{"formula": "InP4N7", "sg": "Pmn21", "xc": "r²SCAN", "remark": "signs depend on the cell's orientation", "ions' part of the Pockels coefficient (r33) [pm/V]": -1.79, "ions' part of the Pockels coefficient (r51) [pm/V]": 0.53, "ions' part of the Pockels coefficient (r13) [pm/V]": -0.44, "ions' part of the Pockels coefficient (r23) [pm/V]": -0.67, "ions' part of the Pockels coefficient (r42) [pm/V]": -0.10}
{"formula": "americium tantalum nitride AmTaN3", "sg": "Pnma", "xc": "r²SCAN", "states at the Fermi level per eV per atom of its element (Am 6d)": 0.067, "states at the Fermi level per eV per atom of its element (Am 5f)": 1.29, "states at the Fermi level per eV per atom of its element (Ta 5d)": 0.14, "states at the Fermi level per eV per atom of its element (N 2p)": 0.27}
{"formula": "intermetallic Mg7Zn2In2", "sg": "C2/m", "xc": "r²SCAN", "quadrupole coupling size (In) [MHz]": 123, "highest NQR line (In) [MHz]": 20.4}
{"formula": "intermetallic Ta4Nb4MnFe", "sg": "Cmmm", "xc": "MACE-MPA-0 (machine-learned potential)", "remark": "without LO-TO splitting", "highest zone-center phonon [cm⁻¹]": 246}
{"formula": "manganese vanadium telluride MnV2Te4", "sg": "C2/m", "xc": "r²SCAN", "sizes of spin moments (with spin-orbit coupling, Mn) [μB]": 4.30, "sizes of spin moments (with spin-orbit coupling, V) [μB]": 2.24, "net spin moment (with spin-orbit coupling) [μB per formula unit]": 9.04}
{"formula": "rhodium platinum silicide RhPt3Si4", "sg": "Pm", "xc": "r²SCAN", "field gradient Vzz (Rh) [×10²¹ V/m²]": -2.25}
{"formula": "NbAuZnGa", "sg": "Pmmm", "xc": "r²SCAN", "mean Bader basin volume (Nb) [Å³]": 15.0, "mean Bader basin volume (Au) [Å³]": 21.0, "mean Bader basin volume (Zn) [Å³]": 13.1, "mean Bader basin volume (Ga) [Å³]": 15.0}
{"formula": "cesium sodium scandium antimonide Cs2NaScSb2", "sg": "Ibam", "xc": "r²SCAN+rVV10", "shear modulus [GPa]": 8.9, "Young's modulus [GPa]": 23.4, "Poisson ratio": 0.31, "density [g/cm³]": 4.13, "hydrostatic bulk modulus [GPa]": 20.2, "universal anisotropy index": 1.7}